Computed values

| Crystal | Space group | Case | Functional | Remark | Result |
|---|---|---|---|---|---|
| (01-11)-oriented trigonal erbium oxyselenide surface | P-3m1, #164 | O-terminated, with Er beneath | r2SCAN | 4f levels left out | occupied surface-state level above the bulk VBM 0.20 eV; mean tensile surface stress (τ<sub>11</sub> + τ<sub>22</sub>)/2 1.7 N/m |
| (101)-oriented tetragonal SrAgSF surface | P4/nmm, #129 | S-terminated, with AgF beneath | r2SCAN | - | occupied surface-state level above the bulk VBM 0.65 eV; mean tensile surface stress (τ<sub>11</sub> + τ<sub>22</sub>)/2 0.2 N/m |
| Y3GaO6 | Cmc21 | (010) surface, ending in 2 O over O and 3 Y | r2SCAN | - | occupied surface-state level above the bulk VBM 0.97 eV; bulk CBM minus lowest unoccupied surface-state energy 0.19 eV; mean tensile surface stress (τ<sub>11</sub> + τ<sub>22</sub>)/2 -1.8 N/m |
| β-potassium tetrafluoroargentate(II) | - | (10-2)-oriented surface, K-terminated, with F and F beneath | r2SCAN | - | occupied surface-state level above the bulk VBM 0.11 eV; mean tensile surface stress (τ<sub>11</sub> + τ<sub>22</sub>)/2 0.2 N/m |
| (01-15)-oriented delafossite YbAgO<sub>2</sub> surface | - | terminated by half a layer of Ag, with O beneath | r2SCAN | - | occupied surface-state level above the bulk VBM 0.14 eV; mean tensile surface stress (τ<sub>11</sub> + τ<sub>22</sub>)/2 0.6 N/m |
| (10-1)-oriented high-barium disilicate surface | - | terminated by O (out of SiO), with Ba, half a layer of O, Si (out of SiO) and O beneath | r2SCAN | - | occupied surface-state level above the bulk VBM 1.81 eV; bulk CBM minus lowest unoccupied surface-state energy 3.53 eV; mean tensile surface stress (τ<sub>11</sub> + τ<sub>22</sub>)/2 0.0 N/m |
| BiCuSF2 | Cmcm | (130) surface, ending in S over Bi | r2SCAN | - | occupied surface-state level above the bulk VBM 0.20 eV; mean tensile surface stress (τ<sub>11</sub> + τ<sub>22</sub>)/2 0.2 N/m |
| (100)-oriented tetragonal CuInSiS<sub>4</sub> surface | I-4, #82 | terminated by half a layer of S, with S beneath | r2SCAN | - | occupied surface-state level above the bulk VBM 0.40 eV; mean tensile surface stress (τ<sub>11</sub> + τ<sub>22</sub>)/2 -0.2 N/m |
| (102)-oriented tetragonal PrZnSbO surface | P4/nmm, #129 | ZnO-terminated, with Sb beneath | r2SCAN | 4f levels left out | occupied surface-state level above the bulk VBM 0.31 eV; mean tensile surface stress (τ<sub>11</sub> + τ<sub>22</sub>)/2 0.9 N/m |
| (001)-oriented beta-gadolinium molybdate surface | P-42<sub>1</sub>m, #113 | O-terminated, with Mo beneath | r2SCAN | - | occupied surface-state level above the bulk VBM 0.41 eV; mean tensile surface stress (τ<sub>11</sub> + τ<sub>22</sub>)/2 1.6 N/m |
| (01-12)-oriented corundum-type indium(III) oxide surface | R-3c, #167 | O-terminated, with In beneath | r2SCAN | - | occupied surface-state level above the bulk VBM 0.34 eV; mean tensile surface stress (τ<sub>11</sub> + τ<sub>22</sub>)/2 0.8 N/m |
| (010)-oriented orthorhombic Sr<sub>5</sub>In<sub>2</sub>P<sub>6</sub> surface | Pbam, #55 | P-terminated, with Sr, In and P beneath | r2SCAN+rVV10 | - | occupied surface-state level above the bulk VBM 0.28 eV; mean tensile surface stress (τ<sub>11</sub> + τ<sub>22</sub>)/2 0.2 N/m |